Calculated properties

[r²SCAN] LuBi(BO3)2 (R-3): hydrostatic bulk modulus = 138 GPa